Computed values

wurtzite GaN [P63mc] by r2SCAN => calculated Kane parameter E$_p$ for the transition across the lowest direct bandgap 11.46 eV
Ca$_5$Al$_2$Sb$_6$ [No. 55] by r2SCAN+rVV10 => calculated Kane parameter E$_p$ for the transition across the lowest direct bandgap 0.02 eV
Zn$_7$Al$_2$(Br$_2$)$_2$(OH)$_{14}$Cl$_2$F$_4$ [No. 2] by r2SCAN+rVV10 => calculated Kane parameter E$_p$ for the transition across the lowest direct bandgap 0.03 eV